First-principles data

Task: estimate the DFT-PBEsol result for AlYSn₂ in I4/mmm, no. 139.
Answer: elastic Debye temperature 273.6 K

Task: estimate the DFT-PBEsol result for the point defect V_Zr⁰ in ZrTiGeSi₃ in C222₁, no. 20 (36 atoms per supercell, pure elements as reference).
Answer: formation energy 3.95 eV